Simulation summary

## lead titanium oxide (PbTiO3) [Cc]
r2SCAN results
energy spacing of the two uppermost valence bands: 0.00 eV

## MnAu4Sn [P4/mmm]
r2SCAN results
number of electrons in occupied 5p states per Sn atom: 2.7
band center ε_5p − E_F of occupied Sn states: -4.35 eV

## WMoTe3Se [P-6m2], calculated at 300 K
r²SCAN+rVV10 results
median speed of heat-carrying phonons along the highest-κ direction: 2.0 km/s
median phonon lifetime (heat-carrying modes, κ_max direction): 46 ps

## Cd2Zn5S7 [R3m]
LDA results
hole effective mass m_h* harmonically averaged over directions: 0.523 m0

## strontium palladium oxide (Sr2PdO4) [I4/mmm]
r2SCAN results
average QTAIM charge of Sr: 1.60 e
average QTAIM charge of Pd: 1.50 e
average QTAIM charge of O: -1.18 e

## CaNiN [P42/mmc]
SevenNet-0 (machine-learned potential) results
min. optical phonon freq. at Γ (imag. as negative): 92.13 cm^-1

## La-Ru-Rh-Ir compound La6RuRh2Ir [R3]
r2SCAN results
Fermi-level density of states g(E_F) in the presence of SOC: 0.49 per eV per atom
SOC-corrected cohesive energy: 5.19 eV/atom

## Li2ZrS3 [C2/m]
r²SCAN+D4 results
modulus of elasticity in shear: 35 GPa
Young's modulus E: 86 GPa

## Cr-Mn-Co compound CrMn2Co3 [Cmmm]
r2SCAN results
μ_0M_s: 1.87 T
electron spin polarisation at ε_F: 85 %

## In4Al2NSb5 [Pm]
r2SCAN results
electronic density of states near the Fermi level (within about 0.4 eV): 0.141 states/eV per atom

## thallium vanadium bromide (Tl6VBr8) [Fm-3m]
r²SCAN+U+rVV10 shifted to the HSE06 gap results
α at 589 nm (direct transitions only): 0.00 per μm
maximum theoretical PV efficiency for a 0.5-micrometer-thick absorber (direct absorption only): 4.7 %

## CuGeTe [Pmn2_1], lattice parameters set to PdGeTe values
WC results
electronic density of states near the Fermi level (within about 0.2 eV): 0.493 states/eV per atom